Crystal & Symmetry & Method & Result \\
\hline
GaIn2AsSb2 & P3m1 & PBEsol+D3(BJ) & unit cell volume 351.4 Å³; number of atoms in the cell 12 \\
PtMo3 & P21/m & r2SCAN & unit cell volume (16 atoms) 247.2 Å³ \\
Re3C2 & P63/mmc & r2SCAN & unit cell volume (10 atoms) 108.9 Å³ \\
NbTeSe2 & P2/m & r²SCAN+rVV10 & unit cell volume 205.6 Å³; number of formula units Z 2; volume per atom 25.70 Å³ \\
Ni2Ba2As2N & P-1 & MACE-MPA-0 (machine-learned potential) & unit cell volume 149.8 Å³; number of formula units Z 1 \\
ScAgCuCd & F-43m & r²SCAN+rVV10 & unit cell volume 275.9 Å³; number of atoms in the cell 16; volume per atom 17.24 Å³ \\
Ni8Co4Fe & C2/m & r2SCAN & unit cell volume (26 atoms) 277.1 Å³ \\
Sc3Ni2Ru & P4/mmm & r2SCAN & unit cell volume 94.98 Å³; number of atoms in the cell 6 \\
Ge4P3 & R-3m & r²SCAN+rVV10 & unit cell volume (hexagonal axes) 377.2 Å³; number of atoms in the cell 21 \\
Ir2ThSi2 & P4/nmm & r2SCAN & unit cell volume 173.3 Å³; number of formula units Z 2; volume per atom 17.33 Å³ \\
TiHfSe4 & C2/m & rVV10 & unit cell volume 290.2 Å³; number of formula units Z 2 \\
Zn2Cs2S3 & C2/m & r²SCAN+rVV10 & unit cell volume 375.1 Å³; number of atoms in the cell 14 \\